Task: estimate the r2SCAN meta-GGA result for CsFeOSe (P41).
Answer: largest site-resolved magnetic moment 3.28 μ_B, μ$_{0M}$ 0.00 T and energy of the lowest non-ferromagnetic order relative to the ferromagnetic state -516 meV per magnetic atom

Q: What does HSE06 hybrid DFT give for BiSnMgLi$_5$ (R3m)?
A: The computed E$_g$^dir is 1.02 eV, the calculated density is 4.22 g/cm³ and the E$_{hull}$ (compound itself excluded from the hull) is 10 meV atom⁻¹.